Within r2SCAN with HSE06 band edges, an oxygen interstitial ($\mathrm{O_{i}}$) in yttrium cobalt oxide (YCo$_{3}$O$_{6}$) [C2/m] (remark: further charges may be stable) is found to have a zero-phonon transition energy for hole capture by the q = -1 defect of 2.09 eV, a relaxation energy E$_{rel}$ (hole capture, initial charge -1) of 0.43 eV, an average vibrational quantum for hole capture by a center of charge -1 of 35 meV, a Huang–Rhys factor S (lower bound, hole capture, q = -1) of 12.3, a classical hole capture barrier from the configuration coordinate diagram (initial charge -1) of 1.59 eV and a vertical emission energy for radiative hole capture by the -1 state of 1.66 eV.